r²SCAN predicts that double perovskite Sr<sub>2</sub>EuRuO<sub>6</sub> (temperature: 300 K) has a lattice thermal conductivity κ<sub>L</sub> in the a direction of 2.8 W/m-K, a LTC along the b-axis of 2.9 W/m-K and a lattice thermal conductivity along the c axis of 3.2 W/m-K.